DFT results

[r2SCAN] Sr2BiIn3O8 [R3m, rhombohedral], temp. 600 K: cutoff frequency for 50% of the phonon heat transport = 39 cm-1, cutoff frequency for 90% of the phonon heat transport = 137 cm-1
[r2SCAN] Ba2AgTeO6 [I4/m, tetragonal], temp. 300 K: cutoff frequency for 50% of the phonon heat transport = 51 cm-1, cutoff frequency for 90% of the phonon heat transport = 165 cm-1
[r2SCAN+rVV10] Ho2CdS4 [Fd-3m], at 600 K: cutoff frequency for 50% of the phonon heat transport = 27 cm-1, cutoff frequency for 90% of the phonon heat transport = 97 cm-1
[r2SCAN] AlTi4N3 [P63/mmc, hexagonal], temp. 300 K: cutoff frequency for 50% of the phonon heat transport = 174 cm-1, cutoff frequency for 90% of the phonon heat transport = 263 cm-1